Calculated properties

According to r2SCAN+U, BaFe2(PO4)2 (space group P3121, no. 152) has a V_zz at the Ba nucleus of -4.25 ×10²¹ V/m², an EFG asymmetry (Ba) of 0.09, a Ba NQCC (absolute value) of 24.2 MHz, a highest-frequency Ba NQR line of 12.1 MHz, a V_zz at the Fe nucleus of 14.3 ×10²¹ V/m² and an EFG asymmetry (Fe) of 0.07.

At the r2SCAN+rVV10 level, C7H3NO6U (space group P212121) shows a V_zz at the U nucleus of 108 ×10²¹ V/m², an EFG asymmetry (U) of 0.14, a V_zz at the N nucleus of -7.32 ×10²¹ V/m², an EFG asymmetry (N) of 0.27, a N NQCC (absolute value) of 3.62 MHz and a highest-frequency N NQR line of 2.95 MHz.